Calculated properties

Formula; Symmetry; System; Method; Remark; Result; expt.
Ir₂AgZn₅; I4/mmm; uniaxial strain ε = +0.5% along [100]; DFT-r2SCAN; -; "density of states within about 0.2 eV of the Fermi level 0.385 states/eV per atom; energy relative to the unstrained cell 0.244 meV/atom; uniaxial stress, positive in tension 0.845 GPa"; -
GeI₂; P3̄m1; 2D sheet, layer count 1; rev-vdW-DF2; -; surface ionization energy 6.1 eV; -
TaW; Fd3̄m; -; G0W0@r2SCAN; -; "lifetime of electrons at 2 eV by G0W0 15.5 fs; inelastic mean free path of electrons at 2 eV by G0W0 12.1 nm; inelastic mean free path of electrons at 5 eV by G0W0 1.1 nm; lifetime of holes at 2 eV by G0W0 5.0 fs; inelastic mean free path of holes at 2 eV by G0W0 1.7 nm"; -
A15 Mo₃Si; Pm3̄n; -4.5% strain along [001], no Poisson relaxation; PET-OMAD-S (machine-learned potential); -; "energy relative to the unstrained cell 50.11 meV/atom; uniaxial stress, positive in tension -26.64 GPa"; -
In5Bi; R32; -; DFT-r2SCAN; -; "electrons per atom (filled shells, Bi 6p) 3.0; band centre from the Fermi level (filled shells, Bi 6p) -2.78 eV"; -
Zr₄NiSi; P4/mcc; -; DFT-r2SCAN; -; states at the Fermi level 0.66 per eV per atom; -
Tl₃Tm₂BiTe₆; C2/m; -; r2SCAN+rVV10; -; "hole mass (at 8° from c) 0.20 m_e; hole mass (at 8° from the normal to the bc plane) 0.33 m_e; hole mass (along b) 0.37 m_e"; -
Mn₆ZnGe₆; P6/mmm; -; DFT-r2SCAN; -; formation energy 0.0 eV per atom; -
MgPd₂Sn; Fm3̄m; -; DFT-r2SCAN; -; "absorption of a small sphere in water (400 to 700 nm) 30 μm²/μm³; absorption of a small sphere in water (700 to 1350 nm) 1.9 μm²/μm³"; -
Pd₂AgCuIn; R3m; neutral Ag vacancy, 35-atom host supercell, chemical potentials taken from the elemental phases; PET-OMAD-S (machine-learned potential); -; formation energy 1.5 eV; -
Pd₄AgSe; P2₁/m; -; DFT-r2SCAN; -; "interband ε2 (0.5 eV) 68; interband ε2 (0.75 eV) 46; interband ε2 (1 eV) 35; interband ε2 (1.25 eV) 33; interband ε2 (1.5 eV) 28; interband ε2 (2 eV) 20"; -
CsGeTaS₅; P1̄; -; r2SCAN+rVV10; -; "shear modulus 13.8 GPa; Young's modulus 34.5 GPa; Poisson ratio 0.25; density 4.38 g/cm³; hydrostatic bulk modulus 18.2 GPa; universal anisotropy index 4.1"; density = 4.363 g/cm³ (triclinic, calculated from X-ray cell)
Ba₂ScGaO₅; Imma; -; GW (G0W0@r2SCAN); -; "calculated least direct gap 4.92 eV; quasiparticle weight at valence top 0.76; quasiparticle weight at conduction bottom 0.84; calculated band gap with spin-orbit coupling 4.92 eV; calculated least direct gap with spin-orbit coupling 4.92 eV"; -
YAl7N8; Cm; N on Al's site, site 4b at 0.25 0.26 0.51; DFT-HSE06; further charges may be stable; "transition level above valence band (-2/-3) 3.96 eV; transition level below conduction band (-2/-3) 0.57 eV; transition level above valence band (-3/-4) 4.31 eV; transition level below conduction band (-3/-4) 0.21 eV"; -
ZrTi₂AuN; P4/mmm; -; DFT-r2SCAN; -; density 8.68 g/cm³; -
Ag₃TaS₄; P4̄3m; -; GW (G0W0@r2SCAN); -; "calculated least direct gap 3.70 eV; quasiparticle weight at valence top 0.76; quasiparticle weight at conduction bottom 0.81; calculated band gap with spin-orbit coupling 2.85 eV; calculated least direct gap with spin-orbit coupling 3.63 eV"; -
Ni4PdAlP; P4/mmm; (100) surface, ending in Ni2Al over Ni2PdP and, on the other side, ending in Ni2PdP over Ni2Al; DFT-r2SCAN; -; "mean surface energy 2.15 J/m²; mean tensile surface stress averaged over directions 1.7 N/m"; -
Ta₃Ru₂Rh; P4/mmm; -; DFT-r2SCAN; -; "shear modulus 85.4 GPa; Young's modulus 231 GPa; Poisson ratio 0.35; density 14.9 g/cm³; hydrostatic bulk modulus 260 GPa; universal anisotropy index 0.19"; -
CdGeBr₆; R3̄; -; DFT-r2SCAN; -; lowest optical phonon at the zone centre (negative if imaginary) 44.22 cm⁻¹; -
Cr3Si; Pm-3n; (110) surface, ending in half a plane of Cr over Cr and Si; DFT-r2SCAN; -; moment within spheres of topmost atoms (Cr) 2.77 μB; -
Sc₈P₃Te₄Se; R3̄m; -; DFT-r2SCAN; -; "nearest neighbours (Sc–P) 2.61 Å; nearest neighbours (Sc–Se) 2.73 Å; nearest neighbours (Sc–Te) 2.92 Å"; -
Sr₂Pt₄BiSb₃; P4̄m2; -; DFT-r2SCAN; -; "unscreened plasma energy of free electrons 3.95 eV; least unscreened plasma energy over polarisations 2.82 eV; lowest plasmon 13.36 eV; plasmonic quality −ε1/ε2 at 633 nm 0.28; sunlight absorbed by an opaque piece 42 %; daylight through a 10 nm film 38 %"; -
Zr₂Be₁₇; R3̄m; holes in the valence band; r2SCAN+SOC; The undoped crystal's own electrons and holes change the coefficient by 10 μV/K or more up to 10²¹ per cm³ at 300 K, up to 10²¹ at 600 K and up to 10²¹ at 900 K, and the second set's often at heavier doping and lower temperature too. Those values hang on the overlap, and on giving electrons and holes the same relaxation time; "highest power factor over relaxation time (300 K) 0.84 ×10¹⁰ W/(m K² s); highest power factor over relaxation time (600 K) 1.1 ×10¹⁰ W/(m K² s); highest power factor over relaxation time (900 K) 1.3 ×10¹⁰ W/(m K² s)"; -
PdAu₅Bi₄; I4; -; DFT-r2SCAN; -; "width of hyperbolic range 0.00 eV; mean interband ε2 from 800 to 2500 nm 68"; -
Nb₃W₂Mo; P2/m; uniaxial strain ε = +1.5% along [001]; DFT-r2SCAN; -; "lattice constant a 2.777 Å; lattice constant b 4.541 Å; lattice constant c 8.012 Å; density 12.20 g/cm³; mean distance to the nearest neighbour 2.745 Å; shortest distance from W to its first shell of neighbours 2.707 Å"; -
Lu5Sn3; P63/mcm; -; DFT-PBEsol; -; "lattice constant a 8.644 Å; lattice constant c 6.274 Å"; -
Zr4Ir3Pt; Pm; -; DFT-r2SCAN; -; "interband ε2 (0.5 eV) 67; interband ε2 (0.75 eV) 45; interband ε2 (1 eV) 31; interband ε2 (1.25 eV) 25; interband ε2 (1.5 eV) 21; interband ε2 (2 eV) 18"; -
Fm-3m Cu(100) on I41/amd TiO2(112); -; -; r2SCAN+rVV10 with HSE06 band edges; this method failed a lab check: a barrier's change between two metals on one substrate; "electron barrier 0.22 eV; hole barrier 3.37 eV"; -
NbCoGe; P6₃mc; -; optB86b-vdW; -; formation energy -0.4 eV per atom; -
CaAu₄Zn₉; I4/mcm; -; DFT-r2SCAN; -; "electrons per atom (filled shells, Au 5d) 9.8; band centre from the Fermi level (filled shells, Au 5d) -5.09 eV; electrons per atom (filled shells, Zn 3d) 10; band centre from the Fermi level (filled shells, Zn 3d) -7.65 eV"; -
Cu₂In₂Se₃S(201̄) surface; C2; outermost layer Se, subsurface In, from the bulk band edges; DFT-r2SCAN; -; surface electron affinity 5.0 eV; -
P21/c MoO2(10-1) on Pbca HfO2(011); -; -; r2SCAN+rVV10 with HSE06 band edges; this method failed a lab check: a barrier's change between two metals on one substrate; "electron barrier 2.82 eV; hole barrier 3.19 eV"; -